Calculated properties

HSE06+D3 gives monoclinic Tl5Lu3Y2O10 (C2/m) a unit-cell volume (80 atoms) of 1306 Å³ and a volume per atom of 16.32 Å³.
EAM (force field) gives orthorhombic Ni3Ag3Al2 (Pmm2) a cell volume of 121.0 Å³ and a number of atoms in the cell of 8.
r²SCAN+rVV10 predicts that rhombohedral HfTiIr2As2 (R3m) has a cell volume (hexagonal axes) of 321.7 Å³ and a number of formula units Z of 3.
DFT-PBEsol predicts that cubic K2CuSbBr6 (Fm-3m) has a cell volume V (Z = 4) of 1224 Å³ and a volume per atom of 30.61 Å³.
r²SCAN+rVV10 predicts that tetragonal K2BeSnSe4 (I-4) has a unit-cell volume of 444.8 Å³ and a number of formula units Z of 2.
DFT-r2SCAN predicts that orthorhombic Ta6MoW4Cu (Imm2) has a cell volume V of 396.8 Å³, a number of formula units Z of 2 and a volume per atom of 16.54 Å³.
Stillinger-Weber (force field) gives orthorhombic CdHg2Zn2Se5 (Imm2) a volume of the conventional unit cell (20 atoms) of 515.6 Å³.
DFT-r2SCAN predicts that tetragonal ThAsS (P4/nmm) has a conventional cell volume of 135.4 Å³ and a number of formula units Z of 2.
PET-MAD-S 1.6 (machine-learned potential) gives CsScBr2Cl (P4/mmm) a unit-cell volume (5 atoms) of 151.9 Å³.
HSEsol gives rhombohedral MoPd3 (R-3m) a unit cell volume (hexagonal axes) of 173.7 Å³ and a number of atoms in the cell of 12.
HSEsol predicts that monoclinic CaLa2CoNi (Pm) has a volume of the conventional unit cell (Z = 1) of 125.8 Å³.
DFT-PBEsol predicts that monoclinic Y2GeSiO7 (Cm) has a unit cell volume (Z = 2) of 296.3 Å³ and a volume per atom of 13.47 Å³.